{"formula": "amorphous In67Ga17Al16 oxide", "xc": "r²SCAN+rVV10", "remark": "a learned potential made the glass", "vibrational entropy (300 K) [k_B per atom]": 2.47, "ZPE [meV atom⁻¹]": 66.6}
{"formula": "Pd₉Ti₂Ca", "sg": "#123", "xc": "DFT (r2SCAN)", "ΔE_hull [meV atom⁻¹]": 5, "cohesive energy per atom [eV/atom]": 4.66, "D(EF) [per eV per atom]": 0.45, "bare Sommerfeld coefficient [mJ/(mol K²)]": 12.8, "density ρ [g cm⁻³]": 9.76}